Simulation summary

[SevenNet-l3i5 (machine-learned potential)] MgCdSSe [Pm, No. 6]: unit cell volume = 211.7 Å³, number of atoms in the cell = 8, volume per atom = 26.47 Å³
[SevenNet-l3i5 (machine-learned potential)] RbKZnO2 [I4mm, No. 107]: volume of the unit cell (10 atoms) = 228.8 Å³, volume per atom = 22.88 Å³